First-principles data

| formula | symmetry | functional | result | expt. |
|---|---|---|---|---|
| BiCdS₂Br | C2/m, monoclinic | DFT-PBE | mass per unit volume 5.92 g/cc; energy above the convex hull of competing phases 19 meV per atom; atomization energy per atom 2.73 eV per atom | - |
| PrMgNi4H4 | Pmn21 | DFT (r2SCAN) | mass per unit volume 6.61 g/cc; energy above the convex hull of competing phases 84 meV per atom; density of states at the Fermi level 0.20 per eV per atom | - |
| V₂O₃ | Cmc2₁, orthorhombic | DFT-PBE | mass per unit volume 3.06 g/cc; energy above the convex hull of competing phases 213 meV per atom; atomization energy per atom 6.09 eV per atom; density of states at the Fermi level 0.24 per eV per atom | V2O3 (R-3c): cohesive energy 6.2 eV per atom (heat of atomization of crystalline solid); V2O3 (rhombohedral, R-3c): density 4.843 g/cm³ (298 K) |
| LiSrAs | Pnma, orthorhombic | r²SCAN+rVV10 | mass per unit volume 4.10 g/cc; energy above the convex hull of competing phases -75 meV per atom; atomization energy per atom 3.43 eV per atom | - |
| RbK₅Na₄Lu₁₄O₂₆ | Pm, monoclinic | r²SCANh | mass per unit volume 7.49 g/cc; energy above the convex hull of competing phases 52 meV per atom | - |
| YbPtGa₂ | Cmcm, orthorhombic | DFT-PBE | mass per unit volume 11.12 g/cc; energy above the convex hull of competing phases -9 meV per atom; atomization energy per atom 3.94 eV per atom; density of states at the Fermi level 0.95 per eV per atom | - |
| Sr₂Co₂O₅ | Cc, monoclinic | DFT (r2SCAN) | mass per unit volume 5.17 g/cc; atomization energy per atom 5.13 eV per atom | - |
| Sr₂Pt₄Si | I4̄, tetragonal | DFT (r2SCAN) | mass per unit volume 10.02 g/cc; atomization energy per atom 5.21 eV per atom; density of states at the Fermi level 0.26 per eV per atom | - |
| K₂W₃Mo₃Se₆ | Pm, monoclinic | r²SCAN+rVV10 | mass per unit volume 7.27 g/cc; energy above the convex hull of competing phases -1 meV per atom; atomization energy per atom 5.09 eV per atom; density of states at the Fermi level 0.00 per eV per atom | - |
| Sb₂Te₂Se | Cm, monoclinic | rev-vdW-DF2 | mass per unit volume 6.15 g/cc; energy above the convex hull of competing phases 38 meV per atom | - |
| UO₃ | P6₃22, hexagonal | DFT (r2SCAN) | mass per unit volume 8.08 g/cc; atomization energy per atom 6.66 eV per atom | UO3 (α): density 8.34 g/cm³ (293 K) |
| CsRbCuP | P2₁/m, monoclinic | DFT (r2SCAN) | mass per unit volume 4.18 g/cc; atomization energy per atom 2.57 eV per atom | - |
| KAu₃Si | R3̄m, rhombohedral | DFT (r2SCAN) | mass per unit volume 8.85 g/cc; atomization energy per atom 3.43 eV per atom; density of states at the Fermi level 0.16 per eV per atom | - |
| Li2GeS3 | C2/m | DFT (r2SCAN) | mass per unit volume 3.05 g/cc; energy above the convex hull of competing phases 121 meV per atom; atomization energy per atom 3.54 eV per atom | - |
| VCrB₄ | R3̄m, rhombohedral | DFT (r2SCAN) | mass per unit volume 5.21 g/cc; atomization energy per atom 6.04 eV per atom; density of states at the Fermi level 0.387 per eV per atom | - |
| OsRhBeSi | I4/mmm, tetragonal | DFT (r2SCAN) | mass per unit volume 11.72 g/cc; atomization energy per atom 6.09 eV per atom; density of states at the Fermi level 0.39 per eV per atom | - |
| LiSc2Re3 | P63/mmc | DFT (r2SCAN) | mass per unit volume 10.82 g/cc; energy above the convex hull of competing phases 131 meV per atom; atomization energy per atom 5.53 eV per atom; density of states at the Fermi level 0.54 per eV per atom | - |
| KNaMn2P2 | P4/nmm | DFT (r2SCAN) | mass per unit volume 3.12 g/cc; energy above the convex hull of competing phases 4 meV per atom; atomization energy per atom 3.23 eV per atom | - |
| Bi₂MgFeO₆ | R3, rhombohedral | r²SCAN+U | mass per unit volume 7.86 g/cc; energy above the convex hull of competing phases 65 meV per atom | - |
| ScCoSi | P4/nmm, tetragonal | DFT (r2SCAN) | mass per unit volume 4.85 g/cc; energy above the convex hull of competing phases 38 meV per atom; atomization energy per atom 5.22 eV per atom; density of states at the Fermi level 0.53 per eV per atom | - |
| elpasolite Cs₂NaYBr₆ | - | r²SCAN+rVV10 | mass per unit volume 4.04 g/cc; energy above the convex hull of competing phases -11 meV per atom; atomization energy per atom 3.70 eV per atom | Cs2NaYBr6 (Fm-3m): density 3.9 g/cm³ (Ce-doped) |
| Nb₂IrB₂ | Immm, orthorhombic | DFT-PBE | mass per unit volume 10.93 g/cc; atomization energy per atom 7.47 eV per atom; density of states at the Fermi level 0.54 per eV per atom | - |
| LiRhBe₈ | P6̄m2, hexagonal | DFT-PBE | mass per unit volume 3.32 g/cc; energy above the convex hull of competing phases 131 meV per atom; atomization energy per atom 3.83 eV per atom; density of states at the Fermi level 0.21 per eV per atom | - |
| α-MnTe | - | r²SCAN+rVV10 | mass per unit volume 6.30 g/cc; atomization energy per atom 3.54 eV per atom | density 6 g/cm³ (hexagonal, 298 K), cohesive energy 585 kJ/mol (heats of formation) |